DFT results

| Formula | Symmetry | Theory | Remark | Result |
|---|---|---|---|---|
| tetragonal FePt4Pd4 | I4/mmm | DFT-r2SCAN | - | unit-cell volume 268.2 Å³; number of atoms in the cell 18; volume per atom 14.90 Å³ |
| antifluorite K2Te | - | DFT-r2SCAN | - | cell volume 548.7 Å³; number of atoms in the cell 12 |
| Sn2Ge3 | R3m | BEEF-vdW | - | volume of the unit cell (hexagonal axes, 30 atoms) 884.9 Å³ |
| tetragonal Ti4TaCo5 | P4/mmm | SevenNet-0 (machine-learned potential) | - | volume of the conventional unit cell 134.3 Å³; number of atoms in the cell 10 |
| Cs4PbSnSe6 | Cm | DFT-PBE | - | unit-cell volume (24 atoms) 1044 Å³ |
| Rh | - | DFT-PBEsol | - | volume of the unit cell 54.01 Å³; number of atoms in the cell 4 |
| rhombohedral HgZn4S5 | R3m | DFT-PBEsol | - | volume of the unit cell (hexagonal axes) 611.1 Å³; number of formula units Z 3; volume per atom 20.37 Å³ |
| Hf2TiIr3BiSb2 | I-4m2 | DFT-r2SCAN | - | volume of the unit cell (18 atoms) 373.3 Å³ |
| orthorhombic RaFeN3 | Cmcm | DFT-r2SCAN | - | unit cell volume (20 atoms) 320.6 Å³ |
| trigonal SnTe2 | P-3m1 | vdW-DF-cx | - | cell volume (Z = 1) 91.53 Å³ |
| LaPdInGa2 | I-4m2 | r2SCAN+SOC | - | volume of the conventional unit cell (10 atoms) 210.2 Å³ |
| tetragonal HfAg8 | I4/mmm | DFT-PBEsol | - | unit cell volume 308.4 Å³; number of formula units Z 2; volume per atom 17.14 Å³ |
| tetragonal AgZnPO4 | I-4 | DFT-r2SCAN | - | conventional cell volume (Z = 2) 189.4 Å³ |
| tetragonal KLaNb2O6 | P4/mmm | AM05 | - | volume of the unit cell (10 atoms) 130.4 Å³ |
| tetragonal HfSe2 | P42/nmc | PBEsol+SOC | - | conventional cell volume (Z = 2) 137.3 Å³; volume per atom 22.88 Å³ |
| delafossite YCuO2 | R-3m | DFT (LDA) | - | unit cell volume (hexagonal axes) 174.7 Å³; number of formula units Z 3 |
| WSiC2 | P-4m2 | PET-OMAD-S (machine-learned potential) | - | cell volume (Z = 2) 92.47 Å³ |
| orthorhombic Li3AlSiO5 | Pna21 | DFT-r2SCAN | - | volume of the unit cell (40 atoms) 397.2 Å³ |
| MgZnGa4O8 | F-43m | GFN1-xTB (tight binding) | - | cell volume V 634.5 Å³; number of atoms in the cell 56; volume per atom 11.33 Å³ |
| monoclinic ZrWSn2S8 | C2/m | MACE-MPA-0 (machine-learned potential) | - | cell volume (Z = 2) 558.8 Å³; volume per atom 23.28 Å³ |
| In2BiSb | P-4m2 | DFT-PBEsol | - | unit cell volume (4 atoms) 145.1 Å³; volume per atom 36.27 Å³ |
| tetragonal Ti2Al5Ge | P-4m2 | DFT-r2SCAN | - | unit cell volume (Z = 1) 123.7 Å³ |
| tetragonal Pd6PTe2 | I4mm | DFT-HSE06 | - | volume of the conventional unit cell (18 atoms) 326.5 Å³; volume per atom 18.14 Å³ |
| orthorhombic Sc3Ga | Immm | DFT-r2SCAN | - | cell volume (Z = 2) 172.6 Å³ |
| rhombohedral HfNb3WC5 | R3m | DFT-PBEsol | - | unit-cell volume (hexagonal axes) 331.6 Å³; number of formula units Z 3; volume per atom 11.05 Å³ |
| trigonal Ir3Co7 | P3m1 | DFT-PBEsol | doubtful: the run may have ended in a false, metastable or unconverged electronic or spin state | volume of the conventional unit cell (Z = 1) 117.5 Å³; volume per atom 11.75 Å³ |
| monoclinic GdBr3·6H2O | P2/c | r2SCAN+rVV10 | - | unit cell volume (Z = 2) 527.6 Å³; volume per atom 11.99 Å³ |
| HfRu2Si2 | I4/mmm | DFT-PBEsol | - | volume of the conventional unit cell (10 atoms) 151.7 Å³; volume per atom 15.17 Å³ |
| triclinic KTl7U2O10 | P1 | DFT-r2SCAN | - | unit cell volume (Z = 1) 396.0 Å³ |
| triclinic NiPd2Sn4 | P1 | DFT-r2SCAN | - | cell volume (Z = 1) 137.9 Å³ |
| tetragonal EuCa | P4/mmm | DFT-PBEsol | not the ground state | volume of the unit cell 78.68 Å³; number of formula units Z 1 |
| tetragonal PbSnO2 | P4mm | rev-vdW-DF2 | - | unit-cell volume (4 atoms) 75.87 Å³ |